First-principles data

Within HSE06 with r2SCAN's spin-orbit shift, a vertical YOBr/BiOBr heterostructure of monolayers is found to have a theoretical lower sheet's gap of 3.08 eV and a theoretical upper sheet's gap of 5.89 eV.
a vertical BiTeBr/HfSeS heterostructure of monolayers was studied in HSE06 with r2SCAN's spin-orbit shift, where its theoretical lower sheet's gap equals 1.41 eV and its theoretical upper sheet's gap equals 1.41 eV.
a vertical PtTeS/CdPSe<sub>3</sub> heterostructure of monolayers was studied in HSE06 with r2SCAN's spin-orbit shift, where its theoretical lower sheet's gap equals 2.368 eV and its theoretical upper sheet's gap equals 1.230 eV.
Within HSE06 with r2SCAN's spin-orbit shift, a vertical Mo<sub>x</sub>W<sub>1−x</sub>Se<sub>2</sub> (x = 0.75)/BiClTe heterostructure of monolayers is found to have a theoretical lower sheet's gap of 1.54 eV and a theoretical upper sheet's gap of 1.78 eV.
Within HSE06 with r2SCAN's spin-orbit shift, a vertical phosphorene/SnSe heterostructure of monolayers is found to have a theoretical lower sheet's gap of 1.51 eV and a theoretical upper sheet's gap of 1.55 eV.
Within HSE06 with r2SCAN's spin-orbit shift, a vertical PtSe<sub>2</sub>/MoS<sub>2</sub> heterostructure of monolayers is found to have a theoretical lower sheet's gap of 2.07 eV and a theoretical upper sheet's gap of 1.74 eV.
Within HSE06 with r2SCAN's spin-orbit shift, a vertical TeO<sub>2</sub>/In2Se3-oct heterostructure of monolayers is found to have a theoretical lower sheet's gap of 1.50 eV and a theoretical upper sheet's gap of 3.67 eV.
BiTeCl on WSe2 was studied in HSE06 with r2SCAN's spin-orbit shift (remark: unreliable, as it has next to no gap), where its theoretical lower sheet's gap equals 1.72 eV.
a vertical BiOBr/MoTe<sub>2</sub> heterostructure of monolayers was studied in HSE06 with r2SCAN's spin-orbit shift, where its theoretical lower sheet's gap equals 1.367 eV and its theoretical upper sheet's gap equals 3.083 eV.
a vertical GaS/GeH heterostructure of monolayers was studied in HSE06 with r2SCAN's spin-orbit shift, where its theoretical lower sheet's gap equals 1.95 eV and its theoretical upper sheet's gap equals 3.30 eV.
a vertical MgCl<sub>2</sub>/Mo<sub>x</sub>W<sub>1−x</sub>Se<sub>2</sub> (x = 0.75) heterostructure of monolayers was studied in HSE06 with r2SCAN's spin-orbit shift, where its theoretical lower sheet's gap equals 1.78 eV and its theoretical upper sheet's gap equals 7.44 eV.
Within HSE06 with r2SCAN's spin-orbit shift, a vertical WTe<sub>2</sub>/PdS<sub>2</sub> heterostructure of monolayers is found to have a theoretical lower sheet's gap of 2.21 eV and a theoretical upper sheet's gap of 1.14 eV.